Calculated properties

[PBEsol] BaSr2Cu (R-3m, #166): volume of the unit cell (hexagonal axes, 12 atoms) = 523.2 Å³
[HSE06+D3] ZrSeS4 (P2/m, #10): volume of the unit cell = 134.8 Å³, number of atoms in the cell = 6, volume per atom = 22.47 Å³
[r2SCAN+D3(BJ)-ATM] Ta5Nb3 (P4/mmm, #123): volume of the unit cell = 142.9 Å³, number of atoms in the cell = 8
[PBEsol] RhRu7 (Fm-3m): volume of the unit cell = 428.2 Å³, number of formula units Z = 4, volume per atom = 13.38 Å³